Calculated properties

| Formula | Space group | Method | ε2 at 0.5 eV excluding the intraband (Drude) term | ε2 at 0.75 eV excluding the intraband (Drude) term | ε2 at 1 eV excluding the intraband (Drude) term | ε2 at 1.25 eV excluding the intraband (Drude) term | ε2 at 1.5 eV excluding the intraband (Drude) term | ε2 at 2 eV excluding the intraband (Drude) term |
|---|---|---|---|---|---|---|---|---|
| intermetallic BaSn₃ | R3̄m | r2SCAN | 71 | 61 | 44 | 34 | 28 | 21 |